DFT results

Ag3AsSe4 [P-43m]
functional: DFT (PBEsol)
Poisson's ratio (Hill): 0.415
aggregate compressional wave velocity VP: 3.499 km s⁻¹
transverse acoustic velocity vT in polycrystalline form: 1.331 km s⁻¹
Debye temperature derived from elastic moduli: 153.2 K